DFT results

compound  space group  functional  g(EF) [per eV per atom]
Fe-Rh-Pt compound FeRh12Pt3  P4/mmm  r2SCAN  1.33
Co-Sn compound Co2Sn3  R-3c  r2SCAN  0.40
HfNbGa6  P4/mmm  r2SCAN  0.16
Sr-Sc-Pt-Zn compound SrScPt2Zn2  P-3m1  r2SCAN  0.69
YWN2  Pnma  r2SCAN  0.057
Sc5TaC4  C2/m  r2SCAN  0.31
Ti-W compound TiW5  Cmmm  r2SCAN  0.44
MgCoGe2 (magnesium cobalt germanide)  Cmcm  r2SCAN  0.33